Ni2MnS4 in Imma; DFT-r2SCAN; stiffness matrix element C11: 140 GPa; stiffness matrix element C12: 45.7 GPa; stiffness matrix element C13: 52.0 GPa; stiffness matrix element C22: 152 GPa; stiffness matrix element C23: 63.3 GPa; stiffness matrix element C33: 132 GPa
MgV8O20 in Pm; r²SCAN+rVV10; J_s: 0.066 T; spin polarization at E_F: 100 %
Nb4N5(100)/BiSe2(10-1); r²SCAN+rVV10; minimum distance across the interface d_min: 2.53 Å; interface dipole barrier: -1.89 eV
Sm3Ru2Ge2 in Pbcm; DFT-r2SCAN; stiffness matrix element C11: 137 GPa; stiffness matrix element C12: 70.2 GPa; stiffness matrix element C13: 85.8 GPa; stiffness matrix element C22: 148 GPa; stiffness matrix element C23: 80.9 GPa; stiffness matrix element C33: 148 GPa
silicon, defect pair of substitutional Sb and interstitial Ni; DFT-HSE06; magnetic moment (q = +1): 0 Bohr magnetons
C14H14N4O2 in P-1; r²SCAN+rVV10; N 2p PDOS per atom integrated over occupied states: 3.2; DOS-weighted average of E − E_VBM over occupied N 2p states: -4.95 eV
Co2Ni5Cu in Immm; r²SCAN + SOC; Co orbital magnetic moment (spin quantization axis along b): 0.075 Bohr magnetons; orbital magnetic moment of cobalt with spins along c: 0.071 Bohr magnetons
TiIrCu in I4mm; DFT-r2SCAN; density: 12.09 g/cm3; average nearest-neighbor distance: 2.613 Å; unit cell dimension a: 3.174 Å; c: 8.282 Å; average distance from the Ir site to its 10 nearest neighbors: 2.659 Å